Computed values

Calculations on hexagonal HfAl intermetallic in #187 with PET-OMat-S (machine-learned potential) yield a cell volume of 39.26 Å³ and a number of atoms in the cell of 2.

Calculations on orthorhombic MoCo2 intermetallic in #63 with HISS+SOC yield a volume of the unit cell of 143.3 Å³, a number of atoms in the cell of 12 and a volume per atom of 11.94 Å³.

With MEAM (force field), we obtain for MnFe3 in Pm-3m a unit cell volume (Z = 1) of 47.65 Å³.

With GGA-PBEsol, we obtain for tetragonal sodium lanthanum titanate (NaLaTi2O6) in #123 a cell volume V of 115.6 Å³ and a number of formula units Z of 1.

With HSE, we obtain for K5AuBi2 in R-3m a unit cell volume (hexagonal axes, 24 atoms) of 940.5 Å³ and a volume per atom of 39.19 Å³.

With HSE, we obtain for W2Au in C2/m a conventional cell volume (Z = 4) of 196.6 Å³ and a volume per atom of 16.38 Å³.

With r²SCAN, we obtain for antifluorite potassium oxide a volume of the unit cell of 257.9 Å³ and a number of atoms in the cell of 12.

Calculations on tetragonal magnesium cadmium sulfide (MgCdS2) in #122 with r2SCAN+D3(BJ)-ATM yield a cell volume V of 378.7 Å³, a number of formula units Z of 4 and a volume per atom of 23.67 Å³.

Calculations on hexagonal zirconium tantalum aluminum carbide (Zr2TaAlC2) in #194 with r²SCAN yield a volume of the conventional unit cell (12 atoms) of 180.1 Å³.

With r²SCAN, we obtain for tetragonal AgLa2Zn3Al4 intermetallic in #115 a volume of the unit cell of 202.6 Å³ and a number of atoms in the cell of 10.

Calculations on trigonal ordered PtTe0.25Se0.75 in #156 with vdW-DF3-opt2 yield a unit-cell volume (8 atoms) of 170.1 Å³ and a volume per atom of 21.26 Å³.

Calculations on monoclinic palladium tin selenide (PdSnSe4) in #12 with rVV10 yield a cell volume (Z = 2) of 291.9 Å³.

Calculations on hexagonal BaAu2 intermetallic in #191 with r²SCAN yield a unit cell volume (3 atoms) of 85.17 Å³ and a volume per atom of 28.39 Å³.

With r²SCAN, we obtain for tetragonal HoZrPt6 intermetallic in #123 a unit cell volume of 132.6 Å³, a number of atoms in the cell of 8 and a volume per atom of 16.58 Å³.

With PET-MAD-S 1.6 (machine-learned potential), we obtain for cubic bismuth chloride (BiCl3) in #221 a cell volume of 157.5 Å³ and a number of atoms in the cell of 4.

With r2SCAN+rVV10, we obtain for rhombohedral IrTe6Br3 in #167 a conventional cell volume (hexagonal axes, Z = 6) of 1859 Å³.

Calculations on orthorhombic BeZn3TeS3 in #46 with LDA+U yield a cell volume of 599.5 Å³ and a number of formula units Z of 4.

With MACE-MPA-0 (machine-learned potential), we obtain for tetragonal KVF2Cl2 in #123 a unit-cell volume (6 atoms) of 132.5 Å³ and a volume per atom of 22.09 Å³.

With HSEsol, we obtain for monoclinic Cu16CdBe7SnSi7Te32 in #8 a unit-cell volume (Z = 2) of 3206 Å³.

With DFT-LDA, we obtain for Sc5Ag4Si in P4/mmm a cell volume V (10 atoms) of 183.3 Å³.

Calculations on tetragonal Cs2AgInBrCl5 in #107 with GGA-PBEsol yield a unit cell volume of 574.3 Å³ and a number of atoms in the cell of 20.

Calculations on orthorhombic Ti6Cu4In3Pb3 intermetallic in #38 with HSE yield a unit cell volume of 571.0 Å³ and a number of atoms in the cell of 32.

Calculations on wurtzite indium nitride with GGA-PBE yield a cell volume (Z = 2) of 65.18 Å³.

Calculations on tetragonal Y2PtIn8 intermetallic in #123 with r²SCAN yield a cell volume (Z = 1) of 261.7 Å³ and a volume per atom of 23.79 Å³.

Calculations on monoclinic VMoRh3 intermetallic in #15 with r²SCAN yield a volume of the conventional unit cell (20 atoms) of 279.4 Å³.

With GGA-PBE, we obtain for CoIr2NiSi4 in Pm a unit cell volume of 107.1 Å³, a number of formula units Z of 1 and a volume per atom of 13.39 Å³.

Calculations on triclinic lithium titanium vanadium nitride (Li2Ti2VN5) in #2 with r²SCAN yield a unit cell volume of 215.2 Å³ and a number of atoms in the cell of 20.

With HSE, we obtain for WMoRu2 in P4/mmm a unit cell volume of 57.70 Å³ and a number of formula units Z of 1.

With r²SCAN, we obtain for La2Pd4Al3Si in P-4m2 a unit cell volume of 193.7 Å³, a number of formula units Z of 1 and a volume per atom of 19.37 Å³.

Calculations on rhombohedral yttrium silicide (Y2Si) in #166 with r2SCAN+rVV10 yield a volume of the conventional unit cell (hexagonal axes) of 268.4 Å³ and a number of atoms in the cell of 9.

With GGA-PBEsol, we obtain for tetragonal ordered Cs0.5Li0.5NbO3 in #123 a volume of the conventional unit cell (10 atoms) of 129.2 Å³ and a volume per atom of 12.92 Å³.

With PET-OMat-S (machine-learned potential), we obtain for rhombohedral copper lead fluoride (CuPbF6) in #148 a unit cell volume (hexagonal axes) of 365.7 Å³ and a number of atoms in the cell of 24.